Simulation summary

| Crystal | Space group | System | Functional | Remark | Result |
|---|---|---|---|---|---|
| Sr2MgSb2 | No. 36 | -0.8% [001] uniaxial strain | PET-MAD-S 1.6 (machine-learned potential) | - | softest optical mode frequency at q = 0 (negative if unstable) 61.20 cm-1 |
| AgSn2As3 | No. 9 | n-type carriers | HSE06 + SOC | - | largest ratio of power factor to scattering time at 300 K with a thermopower of at least 100 μV/K in magnitude 1.8 ×10¹⁰ W/(m K² s); largest ratio of power factor to scattering time at 600 K with a thermopower of at least 100 μV/K in magnitude 17 ×10¹⁰ W/(m K² s); largest ratio of power factor to scattering time at 900 K with a thermopower of at least 100 μV/K in magnitude 42 ×10¹⁰ W/(m K² s) |
| indium antimonate (InSbO4) | No. 14 | Mg_{In} defect | r2SCAN with HSE06 band edges | further charges may be stable | emission bandwidth at 300 K for electron capture by a center of charge 0 0.63 eV |
| HfTi2Sn | No. 123 | - | r2SCAN meta-GGA | - | average volume per atom 19.2 Å³/atom |
| La2Ni2Zn | Immm | - | r2SCAN meta-GGA | - | bare intraband plasma frequency ħω_p 3.42 eV; smallest principal value of unscreened ħω_p 2.69 eV; first (lowest) plasmon energy 12.39 eV; solar absorptance of an opaque sample 40 %; light transmittance τv of a 10 nm layer 20 %; width of the photon-energy range with hyperbolic dispersion 0.00 eV |
| PtCrO4 | I41md | - | r2SCAN meta-GGA | - | bulk modulus B0 253 GPa |
| Mg3Pt3CuZn2 | No. 189 | - | r2SCAN meta-GGA | - | E_f -0.58 eV per atom |
| NbMoTe4 | No. 164 | - | r2SCAN+rVV10 | - | E_f -0.40 eV per atom |
| BaPt4Ge | No. 12 | - | r2SCAN meta-GGA | - | Im ε_inter at ħω = 3 eV 13; Im ε_inter at ħω = 5 eV 6.1 |
| AuIrSe2 | R-3m | - | r2SCAN + SOC | The undoped crystal's own electrons and holes change the coefficient by 10 μV/K or more up to 10¹⁸ per cm³ at 600 K and up to 10¹⁹ at 900 K, and the second set's often at heavier doping and lower temperature too. Those values, of which some even have their sign reversed, hang on the gap, and on giving electrons and holes the same relaxation time. r2SCAN usually makes a gap too narrow. HSE06 gives these bands a gap of 1.40 eV | intrinsic S at 600 K -382 μV K⁻¹; intrinsic S at 900 K -282 μV K⁻¹ |
| Ru4GeSi3 | P4/mmm | Ga substituting for Ge, 1 in 4 | DFT-LDA | - | density of states within about 0.4 eV of the Fermi energy 0.197 states/eV per atom |
| Pt(100) [Fm-3m]/GeSe(100) [Pnma] interface | - | - | r2SCAN+rVV10 | this method failed a lab check: work of separation | ideal work of separation 2.09 J/m^2 |
| Ta2Ru3Pd3 | No. 47 | - | r2SCAN meta-GGA | - | resistivity–mean free path product along the worst axis 18.5 ×10⁻¹⁶ Ω m² |
| UIr2Ge2 | No. 139 | +3% (001) biaxial strain | HSEsol | not the ground state | density of states within about 0.2 eV of the Fermi energy 0.359 states/eV per atom; spin polarisation near the Fermi level 14.36 %; maximum atom-resolved spin moment 2.160 μB |
| YScIrNi | No. 216 | - | SevenNet-l3i5 (machine-learned potential) | without LO-TO splitting | top zone-centre optical mode 212 cm-1 |
| HfTiPt6 | No. 123 | - | r2SCAN meta-GGA | - | plasma energy 1.87 eV; root-mean-square Fermi velocity 3.64 ×10⁵ m/s; ρ·λ 63.5 ×10⁻¹⁶ Ω m²; lowest free-carrier plasma energy 1.86 eV; plasma frequency along the direction where it is highest 1.88 eV; product of resistivity and electron mean free path along the most favourable axis 62.2 ×10⁻¹⁶ Ω m² |